1. Sr3Mg7Zn4 [C2/m, No. 12]: DFT (r2SCAN) energy above the ground-state hull 24 meV/atom, cohesive energy (E_coh) 1.79 eV per atom, density of states at the Fermi level 0.57 per eV per atom, bare Sommerfeld coefficient 18.9 mJ/(mol K²), density 3.28 g/cc
2. Sr2PdZn3Ga4 [P-4m2]: DFT (r2SCAN) energy above the ground-state hull 41 meV/atom, cohesive energy (E_coh) 2.82 eV per atom, density of states at the Fermi level 0.43 per eV per atom, bare Sommerfeld coefficient 10.2 mJ/(mol K²), density 6.23 g/cc
3. TiCrB4 [Immm, No. 71]: DFT (r2SCAN) energy above the ground-state hull 23 meV/atom, cohesive energy (E_coh) 6.20 eV per atom, density of states at the Fermi level 0.19 per eV per atom, bare Sommerfeld coefficient 2.70 mJ/(mol K²), density 4.85 g/cc
4. Ca2Ni3AlGe4 [P-4m2, No. 115]: DFT (r2SCAN) energy above the ground-state hull 59 meV/atom, cohesive energy (E_coh) 4.25 eV per atom, density of states at the Fermi level 0.41 per eV per atom, bare Sommerfeld coefficient 9.6 mJ/(mol K²), density 5.69 g/cc